Computed values

Q: What does r²SCAN give for MgPd4Zn2Ga (Cmmm)?
A: The V/N is 14.4 Å^3/atom.

Q: What does r2SCAN with HSE06 band edges give for Se-site O in Ag₂PSe₃ (P2₁2₁2₁) (site 4a at 0.24 0.2 0.79, in the growth that favours it most)?
A: The ΔEf(q = 0) with the Fermi energy at the VBM is 0.80 eV, the ΔEf(q = -1) with the Fermi energy at the VBM is 2.36 eV and the ΔEf(q = -2) with the Fermi energy at the VBM is 3.59 eV.